CuRu3Hf4 (Pmmm, orthorhombic) was studied in r2SCAN, where its optical absorption per unit volume of a small spherical particle in water between 400 and 700 nm equals 13 μm²/μm³ and its optical absorption per unit volume of a small spherical particle in water between 700 and 1350 nm equals 4.2 μm²/μm³. Y8In (I4/mmm) was studied in r2SCAN, where its volume equals 31.9 Å^3/atom. Electron carriers in Zn2GeSiP4 (I-4, tetragonal) was studied in HSE06+SOC, where its largest ratio of power factor to scattering time at 300 K equals 9.6 ×10¹⁰ W/(m K² s), its largest ratio of power factor to scattering time at 600 K equals 33 ×10¹⁰ W/(m K² s) and its largest ratio of power factor to scattering time at 900 K equals 64 ×10¹⁰ W/(m K² s). Within r2SCAN, TaSb2 (Immm, orthorhombic) is found to have an enthalpy of formation of 0.53 eV per atom. Within r²SCAN+U, ilmenite-type MnZnO3 (at a temperature of 300 K) is found to have a lattice component of thermal conductivity (κ_l) of 11 W m-1 K-1, a κ_L (isotopically pure) of 11 W m-1 K-1, a phonon thermal conductivity for a grain size of 100 nm of 6.4 W m-1 K-1, a lattice thermal diffusivity of 3.5 mm²/s, an isochoric volumetric heat capacity of 3.13 MJ/(m³ K) and a mode-heat-capacity-weighted average anharmonic linewidth as a percentage of frequency of 1.4. Cobalt dissolved at low concentration in W2C (Pbcn, orthorhombic) was studied in r2SCAN (remark: it replaces W; with a chemical potential of 0.0 eV for the replaced atom), where its enthalpy of solution from the pure element equals 1.00 eV. Lu2Te3 (C2/m, monoclinic) was studied in r²SCAN+rVV10, where its theoretical density equals 7.45 g/cm^3, its E_hull (compound itself excluded from the hull) equals 56 meV per atom and its energy of cohesion equals 4.83 eV per atom. Experimentally, Lu2Te3 (Fddd) has a density of 7.8 g/cm³. Within r2SCAN, Ag2Pd3Sr8 (Cmmm, orthorhombic) is found to have a volume of 34.0 Å^3/atom. Within r2SCAN, Al5PtNiSr (Imm2, orthorhombic) is found to have a hyperbolic spectral bandwidth Δ(ħω) of 0.00 eV and an avg. Im ε_inter for λ from 800 to 2500 nm of 34. GaPd2Ca (P63/mmc, hexagonal) was studied in r2SCAN, where its reflectivity (450 nm) equals 48 %, its reflectivity (550 nm) equals 46 %, its reflectivity (633 nm) equals 60 % and its reflectivity (650 nm) equals 63 %. Sc6C2NSe3 (C2/m, monoclinic) was studied in r2SCAN, where its bare Drude plasma energy equals 3.11 eV, its minimum principal-axis bare plasma energy ħω_p,min equals 2.48 eV, its position of the lowest plasmon resonance equals 1.04 eV, its transparency bandwidth above the plasmon resonance equals 0.59 eV, its fraction of incident sunlight absorbed by an opaque specimen equals 65 % and its visible transmittance T_vis at a film thickness of 10 nm equals 41 %. Within r2SCAN, SnZn4Sr2Ge3 (P-4m2, tetragonal) is found to have a resistivity × MFP, worst axis of 210 ×10⁻¹⁶ Ω m².